Simulation summary

beta-MgAgSb (space group P4/nmm), +2.25% biaxial strain in the (100) plane, other dimensions held / r2SCAN / average nearest-neighbor distance 2.939 angstrom / distance from silver to the closest atom in its first coordination shell 2.943 angstrom / longest Ag–neighbour distance in the first coordination sphere 3.144 angstrom